| Formula | Space group | System | Method | Result |
|---|---|---|---|---|
| V12RhAl3 | Pmmm | - | DFT (r2SCAN) | free-carrier plasma frequency 2.26 eV; root-mean-square Fermi velocity 1.49 ×10⁵ m/s; bulk resistivity × electron mean free path 15.4 ×10⁻¹⁶ Ω m²; min. plasma freq. 2.09 eV; maximum plasma frequency 2.35 eV; ρλ product along the best axis 14.0 ×10⁻¹⁶ Ω m² |
| CrTi(PO$_{4}$)$_{2}$ | P1, triclinic | - | r2SCAN+U | E_above_hull 33 meV/atom; mass density 3.27 g/cm3 |
| bixbyite scandia | - | tantalum interstitial defect (Ta$_\text{i}$) | DD-RSH-CAM | (2+/+) double donor level above the valence band 5.02 eV; (2+/+) double donor level below the conduction band 2.27 eV; (+/0) donor level above the valence band 5.18 eV; (+/0) donor level below the conduction band 2.11 eV; (0/-) acceptor level above the valence band 6.16 eV; (0/-) acceptor level below the conduction band 1.12 eV |
| Sr2ZnRhO5 | Cmc21 | - | DFT (r2SCAN) | electron effective mass along a 1.4 m₀; conduction-band effective mass along c 11 m₀; electron m* (∥ b) 40 m₀ |
| hafnium silicate | I4$_{1}$/amd, tetragonal | - | DFT (r2SCAN) | √⟨u²⟩ per Cartesian component for Hf at 298 K 0.050 Å; √⟨u²⟩ per Cartesian component for Si at 298 K 0.053 Å; √⟨u²⟩ per Cartesian component for O at 298 K 0.071 Å |
| LiCuF4 | P21/c | - | DFT (r2SCAN) | largest atom-resolved magnetic moment 1.16 Bohr magnetons; μ_0M_s 0.00 T; energy of the lowest non-ferromagnetic order relative to the ferromagnetic state -103 meV per magnetic atom |
| C$_{19}$H$_{16}$BrP | P2$_{1}$, monoclinic | - | hybrid DFT (HSE06) | theoretical E$_{g}$^dir 3.37 eV; theoretical E$_{g}$^SOC 3.37 eV |
| magnesium hafnate | Pnma, orthorhombic | - | DFT (r2SCAN) | formation energy from the elements -3.36 eV/atom |